| formula | space group | functional | result |
|---|---|---|---|
| LaPtAl2Si | I4mm | r2SCAN meta-GGA | field gradient Vzz (La) 6.32 ×10²¹ V/m²; field gradient's asymmetry (La) 0.00; quadrupole coupling size (La) 31.5 MHz; highest NQR line (La) 6.74 MHz; field gradient Vzz (Al) 3.31 ×10²¹ V/m²; field gradient's asymmetry (Al) 0.36 |
| Fe3Pd6Cu2 | C2/m | r2SCAN meta-GGA | field gradient Vzz (Cu) 1.53 ×10²¹ V/m²; field gradient's asymmetry (Cu) 0.14; quadrupole coupling size (Cu) 8.15 MHz; highest NQR line (Cu) 4.09 MHz |
| rhabdophane-type CePO4 | - | r2SCAN+U | field gradient Vzz (P) -0.72 ×10²¹ V/m²; field gradient's asymmetry (P) 0.15; field gradient Vzz (O) 7.64 ×10²¹ V/m²; field gradient's asymmetry (O) 0.21; quadrupole coupling size (O) 4.73 MHz; highest NQR line (O) 1.41 MHz |
| WPt2Ge3 | Pmc2_1 | r2SCAN meta-GGA | field gradient Vzz (W) -10.2 ×10²¹ V/m²; field gradient's asymmetry (W) 0.65 |
| YScZn10 | Pmmm | r2SCAN meta-GGA | field gradient Vzz (Y) 1.95 ×10²¹ V/m²; field gradient's asymmetry (Y) 0.30; field gradient Vzz (Sc) 1.57 ×10²¹ V/m²; field gradient's asymmetry (Sc) 0.22; quadrupole coupling size (Sc) 8.34 MHz; highest NQR line (Sc) 1.78 MHz |
| V6MoRu | Amm2 | r2SCAN meta-GGA | field gradient Vzz (Mo) -4.09 ×10²¹ V/m²; field gradient's asymmetry (Mo) 0.92; quadrupole coupling size (Mo) 2.18 MHz; highest NQR line (Mo) 0.583 MHz; field gradient Vzz (Ru) 1.77 ×10²¹ V/m²; field gradient's asymmetry (Ru) 0.80 |
| KAuIn3 | I4mm | r2SCAN meta-GGA | field gradient Vzz (K) 0.95 ×10²¹ V/m²; field gradient's asymmetry (K) 0.00; quadrupole coupling size (K) 1.38 MHz; highest NQR line (K) 0.691 MHz |
| Nb2RuGa3 | P6_3/mmc | r2SCAN meta-GGA | field gradient Vzz (Nb) 1.12 ×10²¹ V/m²; field gradient's asymmetry (Nb) 0.00; quadrupole coupling size (Nb) 8.66 MHz; highest NQR line (Nb) 1.44 MHz; field gradient Vzz (Ru) -0.42 ×10²¹ V/m²; field gradient's asymmetry (Ru) 0.00 |
| Ca2FeSbO6 | I4/m | r2SCAN+U | field gradient Vzz (Sb) 1.65 ×10²¹ V/m²; field gradient's asymmetry (Sb) 0.00; quadrupole coupling size (Sb) 21.7 MHz; highest NQR line (Sb) 6.50 MHz |
| Sc11Co4Al9 | Cmmm | r2SCAN meta-GGA | field gradient Vzz (Co) 8.03 ×10²¹ V/m²; field gradient's asymmetry (Co) 0.64; quadrupole coupling size (Co) 81.6 MHz; highest NQR line (Co) 16.7 MHz |
| LaCo2Al2B | P4/mmm | r2SCAN meta-GGA | field gradient Vzz (B) 1.71 ×10²¹ V/m²; field gradient's asymmetry (B) 0.00; quadrupole coupling size (B) 1.68 MHz; highest NQR line (B) 0.838 MHz |
| YbCuBi | P6_3mc | r2SCAN meta-GGA | field gradient Vzz (Cu) 0.73 ×10²¹ V/m²; field gradient's asymmetry (Cu) 0.00; quadrupole coupling size (Cu) 3.90 MHz; highest NQR line (Cu) 1.95 MHz; field gradient Vzz (Bi) 3.25 ×10²¹ V/m²; field gradient's asymmetry (Bi) 0.00 |